Simulation summary

formula & space group & system & method & remark & result \\
\hline
orthorhombic LiSrSb2 & Pnma & - & r2SCAN+rVV10 & - & volume 28.5 Å³ per atom \\
hexagonal Li3As & P63/mmc & - & r2SCAN & - & strongest Raman line 307 cm-1; strongest Raman line percent of area 56; strongest Raman line efficiency 640 ×10⁻⁹ per cm per sr; total Raman efficiency 1200 ×10⁻⁹ per cm per sr; mean electronic permittivity 6.54 \\
trigonal RbLiSnCl6 & P312 & +0.8% biaxial strain in the (0001) plane & r2SCAN & without LO-TO splitting & highest zone-center phonon 317 cm⁻¹ \\
trigonal MgInAlF6 & P312 & - & HSE06 & - & theoretical least direct gap 5.12 eV; theoretical band gap with spin-orbit coupling 4.93 eV \\
cubic Cs2NaNbBr6 & Fm-3m & - & HSE06 & - & theoretical band gap 1.61 eV \\
cubic PdAl & P213 & holes & r2SCAN+SOC & The undoped crystal's own electrons and holes change the coefficient by 10 μV/K or more up to 10²¹ per cm³ at 300 K, up to 10²¹ at 600 K and up to 10²¹ at 900 K, and the second set's often at heavier doping and lower temperature too. Those values hang on the overlap, and on giving electrons and holes the same relaxation time. HSE06 gives these bands no gap & highest power factor over relaxation time (300 K) 8.9 ×10¹⁰ W/(m K² s); highest power factor over relaxation time (600 K) 27 ×10¹⁰ W/(m K² s); highest power factor over relaxation time (900 K) 43 ×10¹⁰ W/(m K² s) \\
amorphous Ag13Ge16Te42Se29 & - & - & r2SCAN+rVV10 & a learned potential made the glass & harmonic heat capacity (500 K) 0.241 J/(g K); harmonic heat capacity (600 K) 0.242 J/(g K) \\
trigonal Sr2PdAl6 & P-3m1 & - & r2SCAN & - & mean Bader basin volume (Sr) 18.8 Å³; mean Bader basin volume (Pd) 30.1 Å³; mean Bader basin volume (Al) 20.5 Å³ \\
orthorhombic Cs2HgBrCl3 & Immm & - & r2SCAN+rVV10 & - & mean Bader basin volume (Cs) 39.4 Å³; mean Bader basin volume (Hg) 19.4 Å³; mean Bader basin volume (Br) 33.1 Å³; mean Bader basin volume (Cl) 34.8 Å³ \\
cubic Ra2NdPtO6 & Fm-3m & - & HSE06 & 4f levels left out & theoretical band gap 0.00 eV \\
V7O13 & P1 & - & r2SCAN+U shifted to the HSE06 gap & - & theoretical onset above band gap 0.07 eV; onset of direct absorption at 10 per μm 1.41 eV; direct absorption at 589 nm 40 per μm; efficiency of an ideal solar cell 0.5 μm thick by direct absorption 30.3 % \\
monoclinic RbK(OH)Cl & P21/m & - & r2SCAN shifted to the HSE06 gap & - & onset of direct absorption at 1 per μm 5.56 eV; theoretical onset above band gap 0.15 eV; onset of direct absorption at 10 per μm 7.15 eV; direct absorption at 589 nm 0.00 per μm; efficiency of an ideal solar cell 0.5 μm thick by direct absorption 0.0 % \\